First-principles data

When δ′-NbN (space group P63/mmc) is calculated with DFT (PBEsol), the (ρλ)_ab is 24.13 10⁻¹⁶ Ω m² and the c-axis resistivity scaling figure of merit (ρ$_{0λ}$) is 16.18 10⁻¹⁶ Ω m².

When SrSi$_{2}$ (space group P6/mmm, hexagonal) (with the lattice vectors of SrGa$_{2}$) is calculated with DFT (PBEsol), the (ρλ)_ab is 9.053 10⁻¹⁶ Ω m² and the c-axis resistivity scaling figure of merit (ρ$_{0λ}$) is 32.25 10⁻¹⁶ Ω m².

When VNbCN (space group R3m) is calculated with r2SCAN meta-GGA, the (ρλ)_ab is 7.902 10⁻¹⁶ Ω m² and the c-axis resistivity scaling figure of merit (ρ$_{0λ}$) is 16.61 10⁻¹⁶ Ω m².

We ran r2SCAN meta-GGA on MoTiC (space group R3m, rhombohedral) and found that its (ρλ)_ab is 15.83 10⁻¹⁶ Ω m² and its c-axis resistivity scaling figure of merit (ρ$_{0λ}$) is 12.88 10⁻¹⁶ Ω m².

We ran r2SCAN meta-GGA on CsCl-type ZnY (uniaxial strain ε = -1.5% along [001]) and found that its (ρλ)_ab is 10.88 10⁻¹⁶ Ω m², its c-axis resistivity scaling figure of merit (ρ$_{0λ}$) is 11.28 10⁻¹⁶ Ω m², its strain energy per atom is 0.973 meV per atom and its uniaxial tensile stress (negative in compression) is -0.924 GPa.

We ran r2SCAN meta-GGA on osbornite (TiN) (uniaxial strain ε = +0.8% along [111]) and found that its (ρλ)_ab is 5.959 10⁻¹⁶ Ω m², its c-axis resistivity scaling figure of merit (ρ$_{0λ}$) is 6.131 10⁻¹⁶ Ω m², its strain energy per atom is 0.816 meV per atom and its uniaxial tensile stress (negative in compression) is 3.465 GPa.

We ran r2SCAN meta-GGA on Hf$_{2}$CN (space group R3m, rhombohedral) and found that its (ρλ)_ab is 17.06 10⁻¹⁶ Ω m² and its c-axis resistivity scaling figure of merit (ρ$_{0λ}$) is 15.22 10⁻¹⁶ Ω m².

When δ-AuSn (space group P63/mmc) is calculated with r2SCAN meta-GGA, the (ρλ)_ab is 10.48 10⁻¹⁶ Ω m² and the c-axis resistivity scaling figure of merit (ρ$_{0λ}$) is 12.05 10⁻¹⁶ Ω m².

When NiAs-type CuSn (space group P6$_{3}$/mmc, hexagonal) is calculated with r2SCAN meta-GGA, the (ρλ)_ab is 8.667 10⁻¹⁶ Ω m² and the c-axis resistivity scaling figure of merit (ρ$_{0λ}$) is 10.55 10⁻¹⁶ Ω m².

We ran DFT (PBEsol) on ω-Ti and found that its (ρλ)_ab is 13.65 10⁻¹⁶ Ω m² and its c-axis resistivity scaling figure of merit (ρ$_{0λ}$) is 15.46 10⁻¹⁶ Ω m².

We ran DFT (PBEsol) on CsCl-type LaMg (uniaxial strain ε = -1% along [001]) and found that its (ρλ)_ab is 14.34 10⁻¹⁶ Ω m², its c-axis resistivity scaling figure of merit (ρ$_{0λ}$) is 14.24 10⁻¹⁶ Ω m², its strain energy per atom is 0.188 meV per atom and its uniaxial tensile stress (negative in compression) is -0.228 GPa.

When MoTiN (space group R3m, rhombohedral) (with the lattice vectors of TiMoC) is calculated with DFT (PBEsol), the (ρλ)_ab is 11.82 10⁻¹⁶ Ω m² and the c-axis resistivity scaling figure of merit (ρ$_{0λ}$) is 12.59 10⁻¹⁶ Ω m².

When GaRhRuNb (space group P4mm, tetragonal) is calculated with r2SCAN meta-GGA, the (ρλ)_ab is 10.35 10⁻¹⁶ Ω m² and the c-axis resistivity scaling figure of merit (ρ$_{0λ}$) is 12.80 10⁻¹⁶ Ω m².

We ran r2SCAN meta-GGA on B2 CoAl (space group Pm-3m) (-1.5% biaxial strain in the (001) plane, other dimensions held) and found that its (ρλ)_ab is 20.37 10⁻¹⁶ Ω m², its c-axis resistivity scaling figure of merit (ρ$_{0λ}$) is 17.44 10⁻¹⁶ Ω m², its strain energy per atom is 7.816 meV per atom and its direction-averaged in-plane stress σ$_{ip}$ (positive for tension) is -7.571 GPa.

When Cu (space group Fm$\bar{3}$m, cubic) (-1.5% (001) biaxial strain) is calculated with DFT (PBE), the (ρλ)_ab is 6.750 10⁻¹⁶ Ω m², the c-axis resistivity scaling figure of merit (ρ$_{0λ}$) is 6.634 10⁻¹⁶ Ω m², the strain energy per atom is 2.744 meV per atom and the direction-averaged in-plane stress σ$_{ip}$ (positive for tension) is -2.362 GPa.

We ran DFT (PBEsol) on NbTaMoC$_{3}$ (space group I4mm, tetragonal) and found that its (ρλ)_ab is 6.706 10⁻¹⁶ Ω m², its c-axis resistivity scaling figure of merit (ρ$_{0λ}$) is 19.04 10⁻¹⁶ Ω m², its ν (Hill average) is 0.244, its polycrystalline longitudinal elastic wave velocity v$_{l}$ is 7.655 km/s, its S-wave velocity of the polycrystalline material is 4.456 km/s and its Debye characteristic temperature from elastic data is 667.5 K.

We ran DFT (PBEsol) on Mo (space group Im-3m) (+2% uniaxial strain along [111]) and found that its (ρλ)_ab is 5.944 10⁻¹⁶ Ω m², its c-axis resistivity scaling figure of merit (ρ$_{0λ}$) is 5.910 10⁻¹⁶ Ω m², its strain energy per atom is 5.416 meV per atom and its uniaxial tensile stress (negative in compression) is 5.058 GPa.

We ran r2SCAN meta-GGA on TiNbCN (space group P3m1, trigonal) (with the lattice vectors of NbMoCN) and found that its (ρλ)_ab is 9.149 10⁻¹⁶ Ω m² and its c-axis resistivity scaling figure of merit (ρ$_{0λ}$) is 17.32 10⁻¹⁶ Ω m².

We ran r2SCAN meta-GGA on bcc Rb (+1.6% (001) biaxial strain) and found that its (ρλ)_ab is 26.47 10⁻¹⁶ Ω m² and its c-axis resistivity scaling figure of merit (ρ$_{0λ}$) is 26.53 10⁻¹⁶ Ω m².

We ran DFT (PBEsol) on B2 AuZn (space group Pm-3m) (+1.6% biaxial strain in the (001) plane) and found that its (ρλ)_ab is 8.115 10⁻¹⁶ Ω m², its c-axis resistivity scaling figure of merit (ρ$_{0λ}$) is 8.072 10⁻¹⁶ Ω m² and its direction-averaged in-plane stress σ$_{ip}$ (positive for tension) is 0.875 GPa.

We ran DFT (PBEsol) on ordered Ta$_{0.5}$Nb$_{0.5}$Ag (space group P4/mmm, tetragonal) (with the lattice vectors of TaNbRu$_{2}$) and found that its (ρλ)_ab is 8.281 10⁻¹⁶ Ω m² and its c-axis resistivity scaling figure of merit (ρ$_{0λ}$) is 11.78 10⁻¹⁶ Ω m².

We ran DFT (PBEsol) on rocksalt LaS (space group Fm$\bar{3}$m, cubic) (+3% (001) biaxial strain) and found that its (ρλ)_ab is 12.19 10⁻¹⁶ Ω m², its c-axis resistivity scaling figure of merit (ρ$_{0λ}$) is 10.53 10⁻¹⁶ Ω m², its strain energy per atom is 29.49 meV per atom and its direction-averaged in-plane stress σ$_{ip}$ (positive for tension) is 5.891 GPa.

When CuMo (space group P4/mmm, tetragonal) is calculated with r2SCAN meta-GGA, the (ρλ)_ab is 4.947 10⁻¹⁶ Ω m² and the c-axis resistivity scaling figure of merit (ρ$_{0λ}$) is 12.30 10⁻¹⁶ Ω m².

When B2 AlRu (-2.25% (111) biaxial strain) is calculated with DFT (PBEsol), the (ρλ)_ab is 5.347 10⁻¹⁶ Ω m², the c-axis resistivity scaling figure of merit (ρ$_{0λ}$) is 5.558 10⁻¹⁶ Ω m², the strain energy per atom is 19.29 meV per atom and the direction-averaged in-plane stress σ$_{ip}$ (positive for tension) is -10.76 GPa.

We ran r2SCAN meta-GGA on tetragonal LaC$_{2}$ (space group I4/mmm, tetragonal) ((001) in-plane biaxial strain of +2%, no out-of-plane cell relaxation) and found that its (ρλ)_ab is 15.58 10⁻¹⁶ Ω m² and its c-axis resistivity scaling figure of merit (ρ$_{0λ}$) is 9.469 10⁻¹⁶ Ω m².

We ran DFT (PBEsol) on CuRuMo$_{2}$ (space group P4mm, tetragonal) (with the lattice vectors of Ti$_{2}$RuCu) and found that its (ρλ)_ab is 9.533 10⁻¹⁶ Ω m² and its c-axis resistivity scaling figure of merit (ρ$_{0λ}$) is 10.22 10⁻¹⁶ Ω m².

We ran DFT (PBEsol) on ZrMoGe$_{2}$ (space group #166) (on the lattice of ZrTaGe2) and found that its (ρλ)_ab is 14.09 10⁻¹⁶ Ω m² and its c-axis resistivity scaling figure of merit (ρ$_{0λ}$) is 32.27 10⁻¹⁶ Ω m².

We ran r2SCAN meta-GGA on Cu$_{3}$Ni (space group P4/mmm, tetragonal) and found that its (ρλ)_ab is 6.596 10⁻¹⁶ Ω m² and its c-axis resistivity scaling figure of merit (ρ$_{0λ}$) is 8.414 10⁻¹⁶ Ω m².

We ran r2SCAN meta-GGA on Al$_{3}$CuPt (space group P3m1, trigonal) and found that its (ρλ)_ab is 15.45 10⁻¹⁶ Ω m², its c-axis resistivity scaling figure of merit (ρ$_{0λ}$) is 20.42 10⁻¹⁶ Ω m², its ν (Hill average) is 0.256, its polycrystalline longitudinal elastic wave velocity v$_{l}$ is 5.779 km/s, its S-wave velocity of the polycrystalline material is 3.311 km/s and its Debye characteristic temperature from elastic data is 440.2 K.

We ran DFT (PBEsol) on L10 AlTi (-3% (001) biaxial strain) and found that its (ρλ)_ab is 7.543 10⁻¹⁶ Ω m², its c-axis resistivity scaling figure of merit (ρ$_{0λ}$) is 9.010 10⁻¹⁶ Ω m² and its direction-averaged in-plane stress σ$_{ip}$ (positive for tension) is -5.682 GPa.